monoclinic MoPbF5 [No. 15] / r2SCAN+U shifted to the HSE06 gap / refractive index at 589 nm at 9° to the c axis 1.68 / index of refraction along b at a wavelength of 589 nm 1.68 / refractive index nearly perpendicular to (100) at a wavelength of 589 nm 1.72